MnV2 (I4/mmm) by r²SCAN → Mn quadrupolar coupling constant CQ (absolute value) 8.89 MHz, position of the highest-frequency peak in the manganese NQR spectrum 2.67 MHz
Co3Si (Fm-3m), double counting: fixed, bands: pbesol, kelvin: 600 by PBEsol+DMFT at 600 K with a fixed double counting → percentage of magnetic-ion-derived states at the poorer edge of the DMFT gap Eg, reported as 0 if Eg is zero or set by a wide band 0.00 %
ZnPdRhMg (F-43m) by r²SCAN → bulk modulus 147 GPa
HfPm2Cs2Te6 (C2/m) by r2SCAN+rVV10 shifted to the HSE06 gap → index of refraction at 589 nm for light polarized perpendicular to the ab-plane 2.71, a-axis refractive index at 589 nm 3.47, index of refraction along b at a wavelength of 589 nm 3.57
Ga2Mg2Se4S (P-3m1) by r2SCAN+rVV10 → electron DOS effective mass 0.18 m0, effective DOS Nc (T = 300 K) 1.8e+18 cm⁻³, ΔE to next CB 0.56 eV, hole effective mass mh* 1.7 m0, mdh* 3.4 m0, effective DOS Nv (T = 300 K) 1.6e+20 cm⁻³
LiGe2MoO6 (C2/c) by r2SCAN+U → V/N 11.6 Å³/atom
Ga3NaSe5 (P2_1/c) by r2SCAN+rVV10 → crystal density 4.17 g cm⁻³, E_hull (compound itself excluded from the hull) 66 meV atom⁻¹, E_coh per atom 3.43 eV/atom
Gd3ONSe2 (C2/m) by r²SCAN → maximum spin moment within an atomic sphere 6.86 μB
diamond-cubic Ge, migration of the palladium interstitial, charge state 0 by r²SCAN → 3D migration barrier 0.07 eV
Ba2NiRhIn6 (R-3m) by r²SCAN → resistivity–mean free path product along the worst axis 47.8 ×10⁻¹⁶ Ω m²
PtSiS (Pca2_1) by r2SCAN + spin-orbit coupling → spin splitting of the valence band 42 meV, spin splitting of the conduction band 80 meV
PbZrO3(001) covered by WC(10-10) by r2SCAN+rVV10 with HSE06 band edges (remark: this method failed a lab check: a barrier's change between two metals on one substrate) → electron injection barrier 1.51 eV, hole injection barrier 2.03 eV